Calculated properties

| Compound | Symmetry | Case | Method | Remark | Result |
|---|---|---|---|---|---|
| cubic SrCuGe (001) surface | P2₁3 | 12.9 Å thin film | DFT (PBEsol) | - | specific surface energy 0.90 J/m^2 |
| tetragonal La₉Sb₅O₅ | P4/n | - | r2SCAN+rVV10 | - | bulk elastic modulus 74 GPa |
| ZnSnBi2 | I-42d | (110) surface, 6.9 Å film | SG4 | doubtful: it includes the strain energy of another functional's geometry | specific surface energy 0.38 J/m^2 |
| SiB2O5 | Pbam | - | DFT (r2SCAN) | - | computed electronic band gap 7.30 eV |
| tetragonal Zn₂SnSe₄ | I-42m | for T = 300 K | r2SCAN+rVV10 | - | 50% thermal conductivity accumulation frequency 37 cm^-1; 90% thermal conductivity accumulation frequency 71 cm^-1 |
| triclinic C₁₀H₂Cl₄F₃NO₂ | P-1 | - | r2SCAN+rVV10 | - | minimum carbon–hydrogen bond distance d_min 1.09 Å; minimum carbon–oxygen bond distance d_min 1.21 Å; minimum carbon–fluorine bond distance d_min 1.34 Å; nearest-neighbour spacing d(C–C) 1.38 Å; minimum carbon–nitrogen bond distance d_min 1.40 Å; minimum carbon–chlorine bond distance d_min 1.70 Å |
| tetragonal CaAgAsS₄ | I-4 | ordering with I-4 symmetry, 78% of pairs unlike | hybrid DFT (HSE06) | - | mass per unit volume 3.069 g/cc; mean nearest-neighbor separation 2.307 Å; unit-cell edge length a 6.646 Å; unit-cell parameter c 25.80 Å |
| Ir4Zn3In3 | P2/m | - | DFT (PBEsol) | - | softest optical mode frequency at q = 0 (negative if unstable) 58.73 cm^-1 |
| K₀.₅Na₀.₅Ta₀.₅Nb₀.₅O₃/Y₀.₅La₀.₅ScO₃ heterostructure, pseudomorphic on KSbO₃(001) | - | - | a dielectric-dependent hybrid+SOC | - | band offset VBM(K₀.₅Na₀.₅Ta₀.₅Nb₀.₅O₃) − VBM(La₀.₅Y₀.₅ScO₃) 0.028 eV; computed bandgap of K₀.₅Na₀.₅Ta₀.₅Nb₀.₅O₃ 3.421 eV; computed bandgap of Y0.5La0.5ScO3 6.343 eV |
| tetragonal Ti₂Pt | I4/mmm | - | hybrid DFT (HSE06) | - | bulk elastic modulus 181 GPa |
| cubic Ni₉S₈ | Fm-3m | - | DFT (r2SCAN) | - | formation energy per atom -0.44 eV per atom |
| Zn4BeS5 | I-4m2 | - | DFT (r2SCAN) | - | E above hull 22 meV atom⁻¹; cohesion energy 3.45 eV per atom; mass per unit volume 3.87 g/cc |